Simulation summary

orthorhombic Al4Pd2SrBa (Amm2) by r2SCAN → energy above the convex hull 10 meV per atom, cohesion energy 3.94 eV per atom, Fermi-level density of states 0.42 per eV per atom, γ_bare 8.00 mJ/(mol K²), ρ_calc 4.79 g cm⁻³
tetragonal GaNiMg2Ba (P4/mmm) by r2SCAN → energy above the convex hull 83 meV per atom, cohesion energy 2.81 eV per atom, Fermi-level density of states 0.28 per eV per atom, γ_bare 3.35 mJ/(mol K²), ρ_calc 4.43 g cm⁻³
rhombohedral Pt2LaBa (R-3m) by r2SCAN → energy above the convex hull 63 meV per atom, cohesion energy 5.35 eV per atom, Fermi-level density of states 0.52 per eV per atom, γ_bare 4.84 mJ/(mol K²), ρ_calc 9.34 g cm⁻³, formation energy E_f calculated with spin–orbit coupling (SOC) -0.940 eV per atom
cubic SrBa (Fd-3m) by r2SCAN → energy above the convex hull 12 meV per atom, cohesion energy 1.92 eV per atom, Fermi-level density of states 0.81 per eV per atom, γ_bare 3.82 mJ/(mol K²), ρ_calc 3.11 g cm⁻³
monoclinic Zn3RhBa (C2/m) by r2SCAN → energy above the convex hull 57 meV per atom, cohesion energy 2.72 eV per atom, Fermi-level density of states 0.51 per eV per atom, γ_bare 5.95 mJ/(mol K²), ρ_calc 6.64 g cm⁻³
Ca5MgPd6 (Immm) by r2SCAN → energy above the convex hull 36 meV per atom, cohesion energy 3.70 eV per atom, Fermi-level density of states 0.36 per eV per atom, γ_bare 10.1 mJ/(mol K²), ρ_calc 5.82 g cm⁻³
tetragonal InHf2ScC (P4/mmm) by r2SCAN → energy above the convex hull 62 meV per atom, cohesion energy 6.00 eV per atom, Fermi-level density of states 0.43 per eV per atom, γ_bare 5.05 mJ/(mol K²), ρ_calc 9.59 g cm⁻³, formation energy E_f calculated with spin–orbit coupling (SOC) -0.648 eV per atom
monoclinic AuAgTe2 (C2/m) by r2SCAN+rVV10 → energy above the convex hull 63 meV per atom, cohesion energy 3.01 eV per atom, Fermi-level density of states 0.37 per eV per atom, γ_bare 3.48 mJ/(mol K²), ρ_calc 9.33 g cm⁻³, formation energy E_f calculated with spin–orbit coupling (SOC) -0.008 eV per atom
CsCl-type NpTe by r2SCAN+rVV10 → energy above the convex hull 27 meV per atom, cohesion energy 4.93 eV per atom, Fermi-level density of states 0.35 per eV per atom, γ_bare 1.64 mJ/(mol K²), ρ_calc 10.81 g cm⁻³, formation energy E_f calculated with spin–orbit coupling (SOC) -1.115 eV per atom
ZrCo2Ni4 (I4/mmm) by r2SCAN → energy above the convex hull 79 meV per atom, cohesion energy 5.01 eV per atom, Fermi-level density of states 0.87 per eV per atom, γ_bare 14.35 mJ/(mol K²), ρ_calc 8.69 g cm⁻³
cubic In12AgLa4 (Im-3m) by r2SCAN → energy above the convex hull 1 meV per atom, cohesion energy 3.35 eV per atom, Fermi-level density of states 0.44 per eV per atom, γ_bare 17.7 mJ/(mol K²), ρ_calc 7.54 g cm⁻³
Au6GeBi2 (P-3m1) by r2SCAN → energy above the convex hull 102 meV per atom, cohesion energy 3.12 eV per atom, Fermi-level density of states 0.34 per eV per atom, γ_bare 7.20 mJ/(mol K²), ρ_calc 14.87 g cm⁻³, formation energy E_f calculated with spin–orbit coupling (SOC) 0.135 eV per atom